First-principles data

formula & symmetry & theory & result \\
\hline
Zr2RhGa2 & C2/m, no. 12 & r²SCAN & energy above hull 60 meV/atom; cohesive energy 5.27 eV/atom; states at Fermi level 0.56 per eV per atom; unenhanced Sommerfeld coefficient 6.65 mJ/(mol K²); density 7.82 g/cm³ \\
BaAuZn2Ga & I4mm, no. 107 & r²SCAN & energy above hull 37 meV/atom; cohesive energy 2.71 eV/atom; states at Fermi level 0.52 per eV per atom; unenhanced Sommerfeld coefficient 6.10 mJ/(mol K²); density 7.99 g/cm³; formation energy with spin-orbit coupling -0.470 eV/atom \\